{"formula": "LiMgMnTe3", "sg": "Cm", "xc": "r2SCAN", "volume of the conventional unit cell [Å³]": 379.9, "number of atoms in the cell": 12}